Formula	Symmetry	Functional	⟨ε∞⟩	Long-wavelength index of refraction (isotropic average)	Extraordinary minus ordinary refractive index
Ga₃AlO₆	R3̄	DFT (PBEsol)	4.092	2.023	-0.033